First-principles data

Na2LiPb [F-43m] | LDA | conventional cell volume 372.3 Å³ | number of formula units Z 4
FePt2Ni4 [R-3m] | PET-OMat-S (machine-learned potential) | conventional cell volume (hexagonal axes) 260.9 Å³ | number of formula units Z 3
SrTiO3 [P4mm] | r2SCAN+rVV10 | conventional cell volume (5 atoms) 59.56 Å³ | volume per atom 11.91 Å³
HoTiGe [P4/nmm] | PBEsol | conventional cell volume (Z = 2) 122.7 Å³
HfTi2GeO8 [Cmmm] | MS1 | conventional cell volume (24 atoms) 258.3 Å³
MoFe2ScN [P4/mmm] | mBEEF (remark: not the ground state) | conventional cell volume 63.63 Å³ | number of formula units Z 1
Li4CuCl5 [R3m] | HSE06 | conventional cell volume (hexagonal axes) 613.7 Å³ | number of atoms in the cell 30 | volume per atom 20.46 Å³
TiMoCu2 [Imm2] | r2SCAN | conventional cell volume (8 atoms) 110.1 Å³